Calculated properties

At the r²SCAN+rVV10 level, SnBr3 [R-3] shows a cell volume (hexagonal axes, Z = 6) of 756.7 Å³.
According to TPSS, K2MgC2O6 [R-3m] has a cell volume (hexagonal axes) of 414.9 Å³ and a number of formula units Z of 3.
According to hybrid DFT (HSE06), BaSr2MgSi2O8 [P-3m1] has a cell volume of 183.7 Å³ and a number of formula units Z of 1.
At the DFT (r2SCAN) level, LaAlO3 [C2/c] shows a cell volume of 577.6 Å³ and a number of formula units Z of 8.
According to PET-OMat-S (machine-learned potential), W3TiC4 [P-6m2] has a cell volume (8 atoms) of 84.53 Å³.
According to DFT (r2SCAN), Y3AlC3 [Pnma] has a cell volume of 438.8 Å³ and a number of formula units Z of 4.
At the r²SCAN+rVV10 level, MgCd4Te5 [I-4m2] shows a cell volume of 687.8 Å³ and a number of formula units Z of 2.
At the DFT (r2SCAN) level, YAu4In [P4/mmm] shows a cell volume (Z = 1) of 121.4 Å³.
According to DFT (r2SCAN), Sc4MgHf2 [R-3m] has a cell volume (hexagonal axes, Z = 3) of 500.4 Å³ and a volume per atom of 23.83 Å³.
At the MS-PBEl level, BaAgBi [P-6m2] shows a cell volume (Z = 1) of 102.4 Å³.
At the r²SCAN+rVV10 level, K3NpZr2Te6 [P-1] shows a cell volume of 395.8 Å³ and a number of atoms in the cell of 12.
At the DFT (r2SCAN) level, KLi6BiO6 [R-3m] shows a cell volume (hexagonal axes) of 444.9 Å³ and a number of formula units Z of 3.